DFT results

| Compound | Space group | Functional | Result |
|---|---|---|---|
| Ni4YLaSi4 | Cmmm, #65 | HISS | unit-cell volume 306.2 Å³; number of atoms in the cell 20 |
| VMo3Se8 | P-6m2 | r2SCAN+rVV10 | cell volume (Z = 1) 247.9 Å³ |
| MgBr2 | P-3m1, #164 | optB86b-vdW | volume of the unit cell 79.98 Å³; number of atoms in the cell 3 |
| AlCd3 | P4/mmm, #123 | GGA-PBE | volume of the conventional unit cell 85.54 Å³; number of atoms in the cell 4 |
| K2NiF4-type NiLa2O4 | - | GGA-PBE | unit cell volume (Z = 2) 205.0 Å³ |
| PtCo3Hf12 | Fm-3, #202 | r2SCAN meta-GGA | volume of the conventional unit cell 1194 Å³; number of atoms in the cell 64; volume per atom 18.66 Å³ |
| C15 Ir2Nd | - | MS-B86bl | unit cell volume (Z = 8) 432.4 Å³; volume per atom 18.02 Å³ |
| Cu6CTe | P-6m2, #187 | GGA-PBE | cell volume (8 atoms) 116.7 Å³ |
| MgPb3Se2Te2 | R3m, #160 | GGA-PBEsol | unit cell volume (hexagonal axes, 24 atoms) 693.3 Å³ |
| Sn3Ni5 | C2/c, #15 | r2SCAN meta-GGA | unit cell volume (Z = 4) 457.9 Å³; volume per atom 14.31 Å³ |
| Al4CuIr5 | P4/mmm, #123 | GGA-PBEsol | unit cell volume (10 atoms) 132.7 Å³ |
| HfPbSr2Si2O10 | P-1, #2 | r2SCAN meta-GGA | cell volume (16 atoms) 217.3 Å³; volume per atom 13.58 Å³ |
| Rb2MgSiO4 | I-42m | GGA-PBEsol | unit-cell volume (Z = 2) 249.8 Å³ |
| Lu3YSb2Te2 | Cm, #8 | HSE06 hybrid DFT | unit-cell volume 452.3 Å³; number of atoms in the cell 16 |
| RbLiCrO4 | P31c | GGA-PBEsol | unit cell volume (Z = 2) 228.0 Å³ |
| InAsO2 | R-3m | r2SCAN meta-GGA | unit cell volume (hexagonal axes) 174.9 Å³; number of formula units Z 3 |
| InAlSb2 | R3m | PET-OMat-S (machine-learned potential) | unit cell volume (hexagonal axes) 399.0 Å³; number of formula units Z 3 |
| chalcopyrite AlAgS2 | - | GGA-PBEsol | cell volume V 331.8 Å³; number of atoms in the cell 16 |
| MoCrF5 | P-1, #2 | r2SCAN+U | cell volume V (14 atoms) 206.1 Å³; volume per atom 14.72 Å³ |
| In3CuPt2Lu3 | P-62m, #189 | r2SCAN meta-GGA | unit cell volume (Z = 1) 182.4 Å³; volume per atom 20.27 Å³ |
| ZrTa5Ru6 | P2/m | PET-MAD-S 1.6 (machine-learned potential) | unit-cell volume 192.2 Å³; number of atoms in the cell 12 |
| SrMnC2O6 | R-3, #148 | r2SCAN+U | unit-cell volume (hexagonal axes, 30 atoms) 364.2 Å³ |
| InAuNi2 | P4/mmm, #123 | r2SCAN meta-GGA | unit cell volume 57.64 Å³; number of formula units Z 1 |
| NiMgLi2F6 | R3, #146 | r2SCAN+U | volume of the conventional unit cell (hexagonal axes, Z = 3) 298.8 Å³ |